Calculated properties

At the r²SCAN+rVV10 level, a self-trapped electron in C4H5N9Zn [P2_1/c, No. 14] shows an EST of 0.63 eV, an energy level below the conduction band minimum of 1.43 eV and a distortion energy E_dist of 0.80 eV.
At the r²SCAN+rVV10 level, a self-trapped electron in BaAsSe3 [P2_1/c, No. 14] (remark: the carrier may be free) shows an EST of 0.18 eV, an energy level below the conduction band minimum of 0.59 eV and a distortion energy E_dist of 0.41 eV.